Calculated properties

1. Ti₅Ni₄Ir (#123): DFT (r2SCAN) volumetric mass density 8.04 g/cc
2. YBi7Au8O24 (Pm): DFT (r2SCAN) volumetric mass density 9.95 g/cc, energy above the lowest-energy combination of other phases 4 meV/atom, E_coh 3.81 eV atom⁻¹
3. BaZnSbH (#129): r²SCAN+rVV10 volumetric mass density 5.80 g/cc, energy above the lowest-energy combination of other phases 130 meV/atom, E_coh 2.96 eV atom⁻¹, electronic density of states at the Fermi level N(EF) 0.10 per eV per atom
4. amorphous Al70Si25B5 oxide: r²SCAN+rVV10 (remark: a learned potential made the glass) gravimetric density 2.940 g/cc, Young's modulus 136 GPa, average number of nearest neighbors per cation 4.35, average bond length 1.755 Å, formation energy relative to the pure elements -3.09 eV atom⁻¹
5. a-Sn₀.₄₉Zn₀.₂₆Al₀.₁₈In₀.₀₇O₁.₆₂: r²SCAN+rVV10 (remark: a learned potential made the glass) specific mass 5.96 g/cc
6. La₂PtAl₆Ge₄ (#166): DFT (r2SCAN) volumetric mass density 5.58 g/cc, energy above the lowest-energy combination of other phases -2 meV/atom, E_coh 4.58 eV atom⁻¹, electronic density of states at the Fermi level N(EF) 0.23 per eV per atom
7. CaMnAl₂O₆ (#151): r²SCAN+U volumetric mass density 3.57 g/cc, energy above the lowest-energy combination of other phases 10 meV/atom
8. CoFeSe₃ (#29): r²SCAN+rVV10 volumetric mass density 5.88 g/cc, energy above the lowest-energy combination of other phases 91 meV/atom, E_coh 3.89 eV atom⁻¹
9. Sb₂Te₂S (#166): r²SCAN+rVV10 volumetric mass density 5.88 g/cc, energy above the lowest-energy combination of other phases 2 meV/atom, E_coh 2.92 eV atom⁻¹
10. RhPd₃In₃Ga (#129): DFT (r2SCAN) volumetric mass density 10.55 g/cc, energy above the lowest-energy combination of other phases 64 meV/atom, E_coh 4.02 eV atom⁻¹, electronic density of states at the Fermi level N(EF) 0.43 per eV per atom
11. Ta₃W (#123): DFT (r2SCAN) volumetric mass density 17.29 g/cc, energy above the lowest-energy combination of other phases 8 meV/atom, E_coh 8.01 eV atom⁻¹, electronic density of states at the Fermi level N(EF) 0.96 per eV per atom
12. rock-salt HfN (#225): DFT (r2SCAN) volumetric mass density 13.80 g/cc, energy above the lowest-energy combination of other phases 39 meV/atom, E_coh 7.45 eV atom⁻¹, electronic density of states at the Fermi level N(EF) 0.30 per eV per atom [experiment: density 13.8 g/cm³, cohesive energy 8.03 eV per atom (NaCl type)]
13. a-La₀.₇₃Si₀.₁₇Hf₀.₁O₁.₆₄: r²SCAN+rVV10 (remark: a learned potential made the glass) gravimetric density 6.003 g/cc, Young's modulus 85.4 GPa, average number of nearest neighbors per cation 6.19, average bond length 2.348 Å, formation energy relative to the pure elements -3.63 eV atom⁻¹
14. Y₂Hf₂O₇ (#12): hybrid DFT (HSE06) volumetric mass density 6.030 g/cc, mean nearest-neighbour distance 2.013 Å, a-axis length 6.855 Å, lattice constant b 9.520 Å, length of lattice vector c 5.546 Å, β angle of the conventional unit cell 100.2 °
15. Ba₂Si₃ (#63): DFT (r2SCAN) volumetric mass density 4.33 g/cc
16. amorphous Sb21S65Te14: r²SCAN+rVV10 gravimetric density 3.830 g/cc, average bond length 2.428 Å
17. NiCu2GeP4 (P21/c): r²SCAN+rVV10 volumetric mass density 5.40 g/cc, energy above the lowest-energy combination of other phases 80 meV/atom, E_coh 4.09 eV atom⁻¹, electronic density of states at the Fermi level N(EF) 0.27 per eV per atom
18. FeCoPd₂As₂ (#115): DFT (r2SCAN) volumetric mass density 9.28 g/cc, energy above the lowest-energy combination of other phases 110 meV/atom, E_coh 4.09 eV atom⁻¹, electronic density of states at the Fermi level N(EF) 0.35 per eV per atom
19. Ti₁₂Mn₁₂C₅ (#216): DFT (r2SCAN) volumetric mass density 5.57 g/cc, E_coh 4.96 eV atom⁻¹, electronic density of states at the Fermi level N(EF) 0.78 per eV per atom
20. Hf4ZrMn5 (P4/mmm), spins alternating (100) planes: DFT (PBEsol) volumetric mass density 11.81 g/cc, mean nearest-neighbour distance 2.699 Å
21. amorphous Hf63Si37 oxide: r²SCAN+rVV10 (remark: a learned potential made the glass) gravimetric density 6.676 g/cc, Young's modulus 110.186 GPa, average number of nearest neighbors per cation 5.400, average bond length 1.971 Å, formation energy relative to the pure elements -3.401 eV atom⁻¹
22. a-Zn₀.₄₂Sn₀.₂₇Ge₀.₁₈Al₀.₁₃O₁.₅₂: r²SCAN+rVV10 (remark: a learned potential made the glass) specific mass 5.46 g/cc
23. monoclinic SF₆: r²SCAN+rVV10 volumetric mass density 2.95 g/cc, energy above the lowest-energy combination of other phases -654 meV/atom, E_coh 3.11 eV atom⁻¹ [experiment: SF6 (phase not stated): density 2.863 g/cm³ (77.95 K)]
24. SrPb₅Te₆ (#12): hybrid DFT (HSE06) volumetric mass density 7.435 g/cc, mean nearest-neighbour distance 3.253 Å, a-axis length 8.024 Å, lattice constant b 13.90 Å, length of lattice vector c 8.024 Å, β angle of the conventional unit cell 109.5 °
25. a-Hf₀.₆₅Sc₀.₃₅O₁.₈₂: r²SCAN+rVV10 (remark: a learned potential made the glass) specific mass 7.64 g/cc
26. BaYCuTe3 (Cmcm): DFT (r2SCAN) volumetric mass density 5.90 g/cc, energy above the lowest-energy combination of other phases -29 meV/atom, E_coh 4.29 eV atom⁻¹
27. RhZnIn₂ (#136): DFT (r2SCAN) volumetric mass density 7.99 g/cc, energy above the lowest-energy combination of other phases 8 meV/atom, E_coh 3.31 eV atom⁻¹, electronic density of states at the Fermi level N(EF) 0.20 per eV per atom
28. Ti₄CoIn₃ (#123): DFT (r2SCAN) volumetric mass density 7.01 g/cc
29. NaLiCuOF2 (P-1): DFT (r2SCAN) volumetric mass density 3.98 g/cc, energy above the lowest-energy combination of other phases 58 meV/atom, E_coh 4.10 eV atom⁻¹
30. Ag₂Ga₃Al₆ (#166): DFT (r2SCAN) volumetric mass density 5.38 g/cc
31. Hf₆PtC₄ (#63): r²SCAN+rVV10 volumetric mass density 13.71 g/cc, energy above the lowest-energy combination of other phases -2 meV/atom, E_coh 8.09 eV atom⁻¹, electronic density of states at the Fermi level N(EF) 0.25 per eV per atom
32. Sc₃Co₂Cu (#123): DFT (r2SCAN) volumetric mass density 5.44 g/cc